DFT results

| formula | symmetry | functional | volume of the conventional unit cell (Z = 2) [Å³] |
|---|---|---|---|
| cristobalite-type boron arsenate | I-4 | DFT-PBEsol | 139.3 |